Simulation summary

Ag-Zr-Al compound AgZr6Al in P4/mmm by PBEsol → unit cell volume (8 atoms) 162.9 Å³, volume per atom 20.37 Å³
GeSi4 in I-4m2 by r2SCAN → unit cell volume 412.3 Å³, number of formula units Z 4, volume per atom 20.61 Å³
barium palladium gallium silicide BaPdGaSi2 in I4mm by r2SCAN → unit cell volume (Z = 2) 207.2 Å³
As4Ga5N in I-4 by r²SCAN+SOC → unit cell volume 397.2 Å³, number of atoms in the cell 20, volume per atom 19.86 Å³
Hg4SeTe3 in P-4m2 by r2SCAN (remark: doubtful: two programs disagree under PBEsol) → unit cell volume (8 atoms) 271.8 Å³
CaIn2O4 (calcium indate) in P2_1/m by PBEsol → unit cell volume 197.4 Å³, number of formula units Z 2
yttrium zinc nickel selenide Y2ZnNiSe5 in P-3m1 by r²SCAN+rVV10 → unit cell volume 434.3 Å³, number of formula units Z 2, volume per atom 24.13 Å³
Th-Pd-Al compound Th3Pd2Al7 in R-3m by r2SCAN → unit cell volume (hexagonal axes) 713.9 Å³, number of atoms in the cell 36